* Sr4OCl6 (P63mc): DFT-r2SCAN refractive indices for light polarised (across c) 1.716, refractive indices for light polarised (along c) 1.725
* SrBi2O4 (I41): DFT-r2SCAN bulk modulus 52 GPa
* Hf3 Pd4 Zn4 (Immm): DFT-r2SCAN reflectance (450 nm) 47 %, reflectance (550 nm) 55 %, reflectance (633 nm) 59 %, reflectance (650 nm) 59 %
* Ba2LaSnS5 (Cmc21): HSE06 with spin–orbit coupling undoped conductivity over relaxation time (a, 300 K) 290 ×10¹⁸ per Ω m s, undoped conductivity over relaxation time (a, 600 K) 290 ×10¹⁸ per Ω m s, undoped conductivity over relaxation time (a, 900 K) 290 ×10¹⁸ per Ω m s, undoped conductivity over relaxation time (b, 300 K) 0.017 ×10¹⁸ per Ω m s, undoped conductivity over relaxation time (b, 600 K) 0.020 ×10¹⁸ per Ω m s, undoped conductivity over relaxation time (b, 900 K) 0.029 ×10¹⁸ per Ω m s
* Li1 Na2 Nb2 O6 (C2/m): DFT-r2SCAN largest atomic moment 0.19 μB, magnetisation 0.00 T, lead of parallel spins over the best other order -1.4 meV per magnetic atom
* Al3 C3 Sc1 (P63/mmc): r2SCAN with spin–orbit coupling (remark: The undoped crystal's own electrons and holes change the coefficient by 10 μV/K or more up to 10¹⁹ per cm³ at 600 K and up to 10²⁰ at 900 K, and the second set's often at heavier doping and lower temperature too. Those values, of which some even have their sign reversed, hang on the gap, and on giving electrons and holes the same relaxation time. r2SCAN usually makes a gap too narrow. HSE06 gives these bands a gap of 0.74 eV) undoped conductivity over relaxation time (a, 300 K) 0.0074 ×10¹⁸ per Ω m s, undoped conductivity over relaxation time (a, 600 K) 0.34 ×10¹⁸ per Ω m s, undoped conductivity over relaxation time (a, 900 K) 1.6 ×10¹⁸ per Ω m s, undoped conductivity over relaxation time (c, 300 K) 0.014 ×10¹⁸ per Ω m s, undoped conductivity over relaxation time (c, 600 K) 0.60 ×10¹⁸ per Ω m s, undoped conductivity over relaxation time (c, 900 K) 2.4 ×10¹⁸ per Ω m s
* O3 Sc2 (P63/mmc), on the lattice of In2O3: MS-PBEl theoretical band gap 3.3 eV [experimental value: unstrained O3 Sc2 (Ia-3): band gap 6.0 eV (approximate)]
* Ac1 Ba3 Mn2 O8 (Amm2): DFT-HSE06 theoretical band gap 0.0 eV
* Ba3P4 (110) [Fdd2]/Li2O (111) [Fm-3m]: r2SCAN+rVV10 work of separation 0.38 J/m², shortest distance across 2.49 Å, interface dipole 0.63 eV
* As4 Se8 Si1 (F-43m), electrons: r2SCAN with spin–orbit coupling (remark: The undoped crystal's own electrons and holes change the coefficient by 10 μV/K or more up to 10¹⁹ per cm³ at 900 K, and the second set's often at heavier doping and lower temperature too. Those values hang on the gap, and on giving electrons and holes the same relaxation time. r2SCAN usually makes a gap too narrow. HSE06 gives these bands a gap of 0.98 eV) Seebeck coefficient at 900 K (doping 1e+18 per cm³) -248 μV/K, Seebeck coefficient at 900 K (doping 1e+19 per cm³) -353 μV/K, Seebeck coefficient at 900 K (doping 1e+20 per cm³) -190 μV/K, Seebeck coefficient at 900 K (doping 1e+21 per cm³) -54 μV/K
* Al1 Nb2 Ru3 (P4/mmm), neutral ruthenium monovacancy (V_Ru) (8-fold site), 24-atom cell: r2SCAN+D3(BJ)-ATM+SOC density of states within about 0.4 eV of the Fermi level 0.490 states/eV per atom
* Ca2 Ni3 (Cmce): DFT-r2SCAN interband ε2 (0.5 eV) 41, interband ε2 (0.75 eV) 44, interband ε2 (1 eV) 30, interband ε2 (1.25 eV) 20, interband ε2 (1.5 eV) 22, interband ε2 (2 eV) 18